Calculated properties

With r2SCAN, we obtain for Cu₂Sr₂Zn (space group C2/m) a volume of the unit cell of 247.0 Å³, a number of formula units Z of 2 and a volume per atom of 24.70 Å³.
Calculations on PuRu₂Si₂ (space group I4/mmm) with PBE yield a volume of the unit cell (10 atoms) of 169.0 Å³.
Calculations on AlB3P4 (space group R3m) with PBEsol yield a volume of the unit cell (hexagonal axes) of 322.4 Å³, a number of formula units Z of 3 and a volume per atom of 13.43 Å³.
Calculations on ScTiIr2 (space group Cmmm) with PBEsol yield a volume of the unit cell (8 atoms) of 123.0 Å³ and a volume per atom of 15.38 Å³.